Calculated properties

formula; functional; result
rocksalt yttrium mononitride; PBEsol; "cell volume V 114.0 Å³; number of atoms in the cell 8"
arsenopyrite iron sulfarsenide; r2SCAN; cell volume V (12 atoms) 170.6 Å³